Simulation summary

Task: estimate the r²SCAN+rVV10 result for CsGeTaS5 (P-1) (remark: has imaginary modes).
Answer: most imaginary phonon frequency -92 cm-1, highest phonon frequency 438 cm-1 and highest longitudinal phonon frequency at gamma 436 cm-1

Task: estimate the r²SCAN+U result for bismuth molybdenum oxide (BiMoO4) (Pnc2) (remark: has imaginary modes).
Answer: most imaginary phonon frequency -28 cm-1, highest phonon frequency 812 cm-1 and highest longitudinal phonon frequency at gamma 773 cm-1